Formula & Symmetry & Case & Functional & Remark & Result \\
\hline
α-Si₃N₄ & - & Ta in an interstitial position (Taᵢ), in the growth limit that most favours this defect & r2SCAN with HSE06 band edges & further charges may be stable & ΔEf(q = +5) with the Fermi energy at the VBM -0.98 eV; ΔEf(q = +4) with the Fermi energy at the VBM -1.54 eV; ΔEf(q = +3) with the Fermi energy at the VBM -1.53 eV; ΔEf(q = +2) with the Fermi energy at the VBM 0.63 eV; ΔEf(q = +1) with the Fermi energy at the VBM 3.40 eV; ΔEf(q = 0) with the Fermi energy at the VBM 8.28 eV \\
NaAgCdS₂ & P3m1 & - & r2SCAN meta-GGA & - & shortest Ag–S bond length 2.50 Å; shortest Cd–S bond length 2.59 Å; shortest Na–S bond length 2.94 Å \\
NaCaAlF₆ & P321 & - & r2SCAN meta-GGA & signs depend on the cell's orientation & lattice-mediated part of the Pockels coefficient r11 -0.90 pm/V; lattice-mediated part of the Pockels coefficient r41 -0.11 pm/V \\
GaPSe₄ & P2₁/c & - & r2SCAN+rVV10 and r2SCAN & - & electron polaron coupling constant α 0.768; polaron binding energy for electrons 20 meV; polaron-renormalized electron effective mass 1.0 m₀; hole Fröhlich parameter αh 0.797; hole polaron binding energy 21 meV; polaronic hole mass 1.1 m₀ \\
K3SrAm2O6 & C2/m & - & r2SCAN meta-GGA & - & number of electrons in occupied 3p states per K atom 5.9; EF-referenced center of mass of the occupied K 3p partial DOS -14.57 eV; number of electrons in occupied 6d states per Am atom 1.3; EF-referenced center of mass of the occupied Am 6d partial DOS -3.92 eV; number of electrons in occupied 5f states per Am atom 6.1; EF-referenced center of mass of the occupied Am 5f partial DOS -1.41 eV \\
CoWTeO₆ & P2₁2₁2 & - & HSE06 hybrid DFT & - & maximum absolute local magnetic moment on Co (atomic-sphere integration) 2.63 μB \\
CaLaRh₂Al & Imm2 & - & r2SCAN meta-GGA & - & number of electrons in occupied 5d states per La atom 2.2; EF-referenced center of mass of the occupied La 5d partial DOS -2.22 eV; number of electrons in occupied 4f states per La atom 0.2; EF-referenced center of mass of the occupied La 4f partial DOS -1.73 eV; number of electrons in occupied 4d states per Rh atom 8.6; EF-referenced center of mass of the occupied Rh 4d partial DOS -2.27 eV \\
NiPt & P-6m2 & - & r2SCAN meta-GGA & - & electric field gradient Vzz at Ni 3.71 ×10²¹ V/m²; Ni quadrupolar asymmetry parameter ηQ 0.00; absolute value of the nuclear quadrupole coupling constant of nickel 14.5 MHz; highest nuclear quadrupole resonance frequency of nickel 7.27 MHz \\
LiSnBr₃ & Cmc2₁ & - & r2SCAN+rVV10 & - & shortest Li–Br bond length 2.48 Å; shortest Sn–Br bond length 2.74 Å \\
YBiO2F2 & P-4m2 & - & r2SCAN shifted to the HSE06 gap with spin–orbit coupling & - & long-wavelength refractive index 2.08; high-frequency dielectric constant 4.34; RI at 589 nm 2.16; optical birefringence (λ → ∞) 0.005; Δn(589 nm) 0.002; V-number 19 \\
ZrNbC & P3m1 & (3+3) SL & HSEsol & - & calculated energy gap 0.00 eV \\
NaGdO₂ & I4₁/amd & calculated at 300 K & r2SCAN meta-GGA & - & lattice thermal conductivity 6.3 W/(m K); lattice thermal conductivity κl in the absence of isotopic disorder 6.3 W/(m K); lattice thermal conductivity of a polycrystal with 100 nm grains 3.6 W/(m K); phonon thermal diffusivity 2.5 mm²/s; CV 2.51 MJ/(m³ K); heat-capacity-weighted anharmonic phonon linewidth as a percentage of frequency 2.8 \\